Calculations on C18H9Cl3FeI2 (P-1) with r²SCAN+rVV10 yield a unit cell volume (66 atoms) of 888.4 Å³.
Calculations on CaCd2Sb2 (P-3m1) with r2SCAN yield a unit cell volume (Z = 1) of 144.5 Å³.
With HSE06, we obtain for VGeS4 (I41md) a cell volume V (Z = 4) of 449.9 Å³.
With revTPSS, we obtain for Sr(OH)2 (Pnma) a unit cell volume (20 atoms) of 235.8 Å³.
Calculations on Ba2BiO (I4/mcm) with PBE yield a volume of the unit cell (16 atoms) of 543.5 Å³ and a volume per atom of 33.97 Å³.
With PBEsol, we obtain for AlGa2PAs2 (Imm2) a cell volume V (12 atoms) of 262.4 Å³.
With r2SCAN, we obtain for RbNa2H3 (rubidium sodium hydride) (Immm) a cell volume V (Z = 2) of 220.0 Å³.
Calculations on CdZnS2 (cadmium zinc sulfide) (P-4m2) with PET-OMAD-S (machine-learned potential) yield a cell volume of 174.7 Å³ and a number of formula units Z of 2.
Calculations on Cr3SBr7 (P3m1) with r²SCAN+U+rVV10 yield a volume of the conventional unit cell of 273.5 Å³ and a number of atoms in the cell of 11.
With r²SCAN+D3(BJ), we obtain for SrBi4O6Br2 (I4/mmm) a conventional cell volume (Z = 2) of 494.0 Å³ and a volume per atom of 19.00 Å³.
Calculations on titanium beryllide (I4/mmm) with optB86b-vdW yield a cell volume of 221.5 Å³ and a number of atoms in the cell of 26.
With r2SCAN, we obtain for Mg2Pt3O8 (R-3m) a unit-cell volume (hexagonal axes, 39 atoms) of 457.9 Å³.
With PBEsol, we obtain for BiFe2F9 (bismuth iron fluoride) (P321) (remark: not the ground state) a unit-cell volume (12 atoms) of 173.7 Å³.
With PBEsol, we obtain for zinc orthotitanate (Pbam) a cell volume of 148.5 Å³ and a number of formula units Z of 2.
Calculations on NiMnV2O7 (nickel manganese vanadium oxide) (C2) with LDA yield a unit cell volume (Z = 2) of 245.3 Å³.
Calculations on Mg5Pt4Ga (P4/mmm) with r2SCAN yield a cell volume V (Z = 1) of 159.6 Å³ and a volume per atom of 15.96 Å³.